{"formula": "Sr2BiTe2", "sg": "No. 31", "xc": "r2SCAN+rVV10", "formation energy [eV per atom]": -1.59}
{"formula": "CsUO2(PO4)", "sg": "No. 129", "xc": "PBE", "formation energy [eV per atom]": -2.71}
{"formula": "LuRhIn", "sg": "No. 62", "xc": "r2SCAN", "formation energy [eV per atom]": -0.81}
{"formula": "CsK4Bi2", "sg": "No. 166", "xc": "r2SCAN+rVV10", "formation energy [eV per atom]": -0.50}
{"formula": "TaNiSi", "sg": "No. 216", "xc": "PBEsol", "formation energy [eV per atom]": -0.38}
{"formula": "Ac3Rh2Au2", "sg": "Cmmm", "xc": "r2SCAN", "formation energy [eV per atom]": -0.75}
{"formula": "CrNi4Cu2Sb", "sg": "I4/mmm", "xc": "PBE", "formation energy [eV per atom]": 0.04}
{"formula": "LiScMg2Sn2", "sg": "Fdd2", "xc": "r2SCAN", "formation energy [eV per atom]": -0.38}
{"formula": "antifluorite diiridium phosphide", "xc": "PBE", "formation energy [eV per atom]": -0.40}
{"formula": "CsReH8", "sg": "C2/m", "xc": "r2SCAN", "formation energy [eV per atom]": -0.16}
{"formula": "Mg3N", "sg": "P6322", "xc": "r2SCAN", "formation energy [eV per atom]": -0.29}
{"formula": "LaNi5Ga3", "sg": "No. 63", "xc": "r2SCAN", "formation energy [eV per atom]": -0.41}
{"formula": "Y5Pd4", "sg": "No. 2", "xc": "r2SCAN", "formation energy [eV per atom]": -0.79}
{"formula": "Ra3Al2Ge2", "sg": "Immm", "xc": "r2SCAN", "formation energy [eV per atom]": -0.45}
{"formula": "KHgSnF6", "sg": "No. 1", "xc": "r2SCAN", "formation energy [eV per atom]": -2.50}
{"formula": "Hg2W2TeSe3", "sg": "P3m1", "case": "no spin", "xc": "r2SCAN+rVV10", "formation energy [eV per atom]": -0.33}
{"formula": "K3TaO4", "sg": "No. 31", "xc": "r2SCAN", "formation energy [eV per atom]": -2.44}
{"formula": "NbNiAl", "sg": "No. 216", "xc": "PBE", "formation energy [eV per atom]": -0.37}
{"formula": "BeMnAlO4", "sg": "No. 4", "xc": "r2SCAN+U", "formation energy [eV per atom]": -2.78}
{"formula": "Na2PdC2", "sg": "No. 164", "xc": "r2SCAN+rVV10", "formation energy [eV per atom]": 0.00}
{"formula": "SrLa2Cu2O6", "sg": "No. 139", "xc": "PBE+D3", "formation energy [eV per atom]": -2.32}
{"formula": "EuSbO4", "sg": "No. 13", "xc": "r2SCAN", "formation energy [eV per atom]": -2.29}
{"formula": "Li4MgCr2H12", "sg": "No. 12", "xc": "r2SCAN", "formation energy [eV per atom]": -0.20}
{"formula": "ThI2F2", "sg": "No. 166", "xc": "r2SCAN+rVV10", "formation energy [eV per atom]": -2.85}